Calculated properties

CuScO2 in C2/m
functional: PBEsol
remark: doubtful: it relaxed to a cell whose proportions differ from the given one's by over 8%
mean coefficient of linear thermal expansion at T = 300 K: 2.104 ×10⁻⁶ K⁻¹
Gruneisen gamma at 300 K: 0.342
C<sub>P</sub>(T = 300 K): 78.80 J/(mol K)
entropy (298.15 K): 89.68 J/(mol K)

NiGa in C2/m
functional: r2SCAN
energy above hull (E<sub>hull</sub>): 10 meV atom⁻¹
crystal binding energy relative to isolated atoms: 4.14 eV/atom
electronic DOS g(E<sub>F</sub>): 0.42 per eV per atom
bare Sommerfeld coefficient: 1.98 mJ/(mol K²)
density: 8.35 g cm⁻³

Pt<sub>2</sub>Cu<sub>2</sub>Au in Cmmm
functional: r2SCAN
energy above hull (E<sub>hull</sub>): 103 meV atom⁻¹
crystal binding energy relative to isolated atoms: 4.56 eV/atom
electronic DOS g(E<sub>F</sub>): 0.59 per eV per atom
bare Sommerfeld coefficient: 6.95 mJ/(mol K²)
density: 16.31 g cm⁻³
SOC-corrected formation energy: -0.041 eV/atom

Sr<sub>5</sub>Sn<sub>2</sub> in Ibam
functional: r2SCAN
energy above hull (E<sub>hull</sub>): 84 meV atom⁻¹
crystal binding energy relative to isolated atoms: 2.78 eV/atom
electronic DOS g(E<sub>F</sub>): 0.12 per eV per atom
bare Sommerfeld coefficient: 1.89 mJ/(mol K²)
density: 4.13 g cm⁻³
SOC-corrected formation energy: -0.563 eV/atom

CoNiCuGe in F-43m
functional: r2SCAN
energy above hull (E<sub>hull</sub>): 50 meV atom⁻¹
crystal binding energy relative to isolated atoms: 4.37 eV/atom
electronic DOS g(E<sub>F</sub>): 0.32 per eV per atom
bare Sommerfeld coefficient: 2.96 mJ/(mol K²)
density: 9.20 g cm⁻³

Cs<sub>2</sub>CdZn<sub>3</sub>F<sub>12</sub> in R-3m
functional: r2SCAN
energy above hull (E<sub>hull</sub>): 10 meV atom⁻¹
crystal binding energy relative to isolated atoms: 3.41 eV/atom
electronic DOS g(E<sub>F</sub>): 0.23 per eV per atom
bare Sommerfeld coefficient: 9.9 mJ/(mol K²)
density: 4.61 g cm⁻³

Ni<sub>3</sub>Sb<sub>2</sub> in Ibam, +2% biaxial strain in (001), no Poisson relaxation
functional: PBEsol+DMFT
Sommerfeld coefficient γ: 7.140 mJ/(mol K²)

bulk Ni<sub>13</sub>Ga<sub>9</sub>
functional: r2SCAN
relative formation volume: -15.0 %
formation enthalpy: -799 kJ/mol
energy above the convex hull of competing phases: -13.9 kJ/mol

Ag9In4 with Zn on 3 of 16 In sites
functional: r2SCAN
relative formation volume: -5.13 %
formation enthalpy: -0.0509 eV/atom
energy above the convex hull of competing phases: -0.0018 eV/atom

LiHo<sub>3</sub>Ge<sub>2</sub>O<sub>8</sub>F<sub>2</sub> in C2/c
functional: r2SCAN
vibrational contribution to the entropy at 50 K: 24 J/(mol K)
vibrational contribution to the entropy at 100 K: 88 J/(mol K)
vibrational contribution to the entropy at 200 K: 222 J/(mol K)
vibrational contribution to the entropy at 298 K: 334 J/(mol K)
vibrational contribution to the entropy at 600 K: 574 J/(mol K)
vibrational contribution to the entropy at 1000 K: 770 J/(mol K)

Co<sub>5</sub>Al<sub>3</sub> in Im-3m
functional: PBEsol+DMFT
Sommerfeld coefficient γ: 203.68 mJ/(mol K²)

ScTiSn in P4/nmm
functional: r2SCAN
energy above hull (E<sub>hull</sub>): 0.0 meV atom⁻¹
crystal binding energy relative to isolated atoms: 4.58 eV/atom
electronic DOS g(E<sub>F</sub>): 0.63 per eV per atom
bare Sommerfeld coefficient: 4.44 mJ/(mol K²)
density: 5.41 g cm⁻³
SOC-corrected formation energy: -0.589 eV/atom